Computed values

BLYP+D3 predicts that monoclinic BaSeAs2O8 (C2/m) has a unit cell volume (Z = 2) of 378.0 Å³ and a volume per atom of 15.75 Å³.

HSE06 gives ZrMn2As2 (I4/mmm) a unit cell volume (Z = 2) of 174.0 Å³.

r²SCAN+rVV10 gives KReP2 (P63/mmc) a unit cell volume of 150.9 Å³ and a number of atoms in the cell of 8.

PET-OMAD-S (machine-learned potential) predicts that orthorhombic GaAl3P2As2 (Pmm2) has a unit cell volume of 172.6 Å³ and a number of formula units Z of 1.

GGA-PBEsol gives Sr3GeO5 (P-43m) a unit cell volume of 147.5 Å³ and a number of atoms in the cell of 9.

r²SCAN gives chalcopyrite CdSiAs2 a unit cell volume (Z = 4) of 382.9 Å³ and a volume per atom of 23.93 Å³.

r²SCAN predicts that trigonal Pb2ZrBa3O9 (P-3m1) has a unit cell volume of 231.4 Å³ and a number of atoms in the cell of 15.

r²SCAN gives tetragonal AuMg2LaGe (I4mm) a unit cell volume of 226.8 Å³, a number of atoms in the cell of 10 and a volume per atom of 22.68 Å³.